First-principles data

CaSc2AlO [P4/mmm]
functional: DFT-r2SCAN
plasma frequency ω_p: 2.89 eV
√⟨v_F²⟩: 3.45 ×10⁵ m/s
ρ·λ: 20.5 ×10⁻¹⁶ Ω m²
lowest free-carrier plasma energy: 2.63 eV
max. plasma freq.: 3.02 eV
ρ_0λ along the best axis: 18.2 ×10⁻¹⁶ Ω m²

tetragonal MgPt4Zn3 [I4/mmm], Sn(Zn) (next to 4 Mg and 8 Pt), 1-in-15 replacement
functional: DFT-r2SCAN
remark: doubtful
mean density of states in a window of roughly ±0.4 eV centred on E_F: 0.226 states/eV per atom

RbAgPuCl6 [P-31c]
functional: DFT-HSE06
calculated smallest direct band-gap energy E_g,dir: 1.85 eV

tetragonal Y2ScAl3 [P4/mmm]
functional: DFT-r2SCAN
remark: metallic, and in good metals electrons carry most of the heat
B/G: 1.67
v_l: 5.72 km s⁻¹
shear sound velocity: 3.30 km s⁻¹
v_m: 3.67 km s⁻¹
Debye characteristic temperature: 390 K
minimum lattice thermal conductivity: 0.87 W/(m·K)